DFT results

1. K₂LiTaO₄ [I4̄]: r²SCAN EFG tensor eigenvalue Vzz for Li 0.167 ×10²¹ V/m², EFG asymmetry parameter η at the Li site 0.00, abs(CQ) for Li 0.161 MHz, Li NQR frequency ν_NQR (highest line) 0.081 MHz, EFG tensor eigenvalue Vzz for Ta 9.04 ×10²¹ V/m², EFG asymmetry parameter η at the Ta site 0.00
2. VIrGa [P-62m]: r²SCAN volume per atom 14 Å3/atom
3. orthorhombic Sr₃GeO(100)/cubic MgTe₂(110) interface, lattice match 2: r2SCAN+rVV10 with HSE06 band edges Ev(Sr₃GeO) - Ev(MgTe₂) 1.69 eV, Ec(Sr₃GeO) - Ec(MgTe₂) 0.610 eV
4. La2YMgO [P4/mmm]: r2SCAN+rVV10 interband part of Im ε(ω) at a photon energy of 0.5 eV 34, interband part of Im ε(ω) at a photon energy of 0.75 eV 26, interband part of Im ε(ω) at a photon energy of 1 eV 21, interband part of Im ε(ω) at a photon energy of 1.25 eV 23, interband part of Im ε(ω) at a photon energy of 1.5 eV 21, interband part of Im ε(ω) at a photon energy of 2 eV 21
5. Ba₂LaTi₃O₉ [Cmmm]: r2SCAN+U bulk modulus 185 GPa
6. BiRhO3 [Pnma], holes: r2SCAN with spin–orbit coupling (remark: The undoped crystal's own electrons and holes change the coefficient by 10 μV/K or more up to 10¹⁹ per cm³ at 600 K and up to 10²⁰ at 900 K, and the second set's often at heavier doping and lower temperature too. Those values, of which some even have their sign reversed, hang on the gap, and on giving electrons and holes the same relaxation time. r2SCAN usually makes a gap too narrow. HSE06 gives these bands a gap of 1.65 eV) maximum S²σ/τ at room temperature 20 ×10¹⁰ W/(m K² s), maximum S²σ/τ at 600 K 38 ×10¹⁰ W/(m K² s), maximum S²σ/τ at 900 K 45 ×10¹⁰ W/(m K² s)
7. SrAuTeF [P4/nmm]: r²SCAN frequency of the lowest Γ-point optical mode (negative values denote imaginary frequencies) -41.48 cm⁻¹
8. ZrPd₂Pt₅ [I4/mmm], (101) surface plane, outermost layer Pt, subsurface Pt and Pt and, on the other side, outermost layer Pd, subsurface Pt and Zr: r²SCAN average surface formation energy 2.13 J/m², average isotropic surface stress (positive = tensile) 2.8 N/m
9. Zr₄SiN₂ [Cmcm]: r²SCAN electron–phonon mass-enhancement parameter λ 0.53, share of the total EPC constant due to the three lowest-frequency phonon branches 15 %, SC transition temperature (Tc) 2.4 K, anisotropic Tc 2.6 K, Tc (McMillan) 2.8 K, Allen–Dynes Tc 2.8 K
10. InBi [P4/nmm], (101) surface plane, 10.4 Å slab: HSE workfunction 4.0 eV
11. ordered WTe₁.₂₅Se₀.₇₅ [Cm]: DFT-LDA (remark: doubtful: it includes the strain energy of another functional's geometry) WSe₂–WTe₂ mixing energy (P63/mmc endmembers as reference) 15.53 meV per atom
12. TiMnPt₂ [I4/mmm], (112) surface plane: r²SCAN E_surf 1.7 J/m²